1. GaB4As5 (space group Cm, #8): PET-OMAD-S (machine-learned potential) cell volume 302.1 Å³, number of atoms in the cell 20, volume per atom 15.11 Å³
2. ZrHf5O6 (space group P-6, #174): HSE06 cell volume (12 atoms) 149.8 Å³